DFT results

Formula; Space group; Case; Theory; Dopant donor level below the conduction-band bottom, by HSE06 [eV]; Defect's deepest level by HSE06, from the nearer band edge [eV]
hexagonal scandium vanadium oxide ScV₇O₁₉; P6₃mc; substitutional molybdenum impurity at the vanadium site; the study of a defect in HSE06 (on r2SCAN's structures); 0.97; 0.97